Task: estimate the r²SCAN result for Remeika phase Tb3Co4Sn13.
Answer: unit cell volume (40 atoms) 856.0 Å³

Q: What does PBEsol give for LaNi2SiGe [I4mm]?
A: The conventional cell volume (10 atoms) is 163.7 Å³ and the volume per atom is 16.37 Å³.

Q: What does r²SCAN give for Lu3Rh3As2 [P-62m]?
A: The volume of the conventional unit cell is 147.8 Å³ and the number of formula units Z is 1.

Task: estimate the PBE result for LaCu2Si [R-3m].
Answer: cell volume V (hexagonal axes, 12 atoms) 228.2 Å³

Q: What does PBE give for TbPt2Zn [Fm-3m]?
A: The unit cell volume is 293.9 Å³ and the number of atoms in the cell is 16.

Q: What does PBEsol give for Ru2NiCu [R3m]?
A: The unit-cell volume (hexagonal axes) is 148.5 Å³, the number of formula units Z is 3 and the volume per atom is 12.38 Å³.

Task: estimate the r²SCAN result for Sc2Os5B4 [Pbam].
Answer: unit cell volume 259.2 Å³ and number of formula units Z 2

Task: estimate the MACE-MPA-0 (machine-learned potential) result for orthorhombic perovskite YInO3.
Answer: cell volume V (20 atoms) 268.2 Å³

Task: estimate the PBEsol result for Nb3P [I-42m].
Answer: volume of the unit cell 514.9 Å³ and number of formula units Z 8

Q: What does r2SCAN+D4 give for AuPS2 [Pm]?
A: The unit cell volume is 88.69 Å³ and the number of atoms in the cell is 4.

Task: estimate the r2SCAN+rVV10 result for TlInP2 [P-4m2].
Answer: volume of the conventional unit cell 105.3 Å³ and number of formula units Z 1

Task: estimate the r2SCAN+SOC result for La6In2SnGe [F222].
Answer: unit cell volume (40 atoms) 1249 Å³

Task: estimate the LDA result for Mg2NiCu [Fm-3m].
Answer: cell volume 219.6 Å³ and number of atoms in the cell 16

Q: What does r2SCAN+U give for CsAgPuCl5 [C2/c]?
A: The volume of the unit cell is 1105 Å³ and the number of atoms in the cell is 32.

Q: What does PBEsol give for InAl6N7 [R3m]?
A: The volume of the conventional unit cell (hexagonal axes, 42 atoms) is 468.1 Å³.

Q: What does r²SCAN give for BaMg [P4/mmm]?
A: The volume of the conventional unit cell is 83.92 Å³ and the number of atoms in the cell is 2.

Q: What does PBEsol give for CuInSe2 [P-4m2]?
A: The unit cell volume is 96.56 Å³ and the number of atoms in the cell is 4.

Q: What does rVV10 give for NBrCl [P-1]?
A: The unit-cell volume is 158.9 Å³ and the number of formula units Z is 2.

Q: What does PET-OMat-S (machine-learned potential) give for RbVBr3 [P63/mmc]?
A: The volume of the unit cell is 324.6 Å³ and the number of atoms in the cell is 10.

Task: estimate the r²SCAN result for Ti2ZnN [Cmcm].
Answer: volume of the conventional unit cell 201.3 Å³ and number of formula units Z 4

Task: estimate the r²SCAN result for RbAcMo2O8 [I-4m2].
Answer: volume of the conventional unit cell (24 atoms) 440.4 Å³

Task: estimate the PBE result for NiCrO4 [Cmcm] (remark: doubtful).
Answer: unit cell volume (24 atoms) 281.9 Å³

Task: estimate the SevenNet-l3i5 (machine-learned potential) result for CdGePAs [Cc].
Answer: cell volume (Z = 4) 395.8 Å³ and volume per atom 24.74 Å³

Task: estimate the r²SCAN result for HfW [Pm-3m].
Answer: unit-cell volume (2 atoms) 36.58 Å³ and volume per atom 18.29 Å³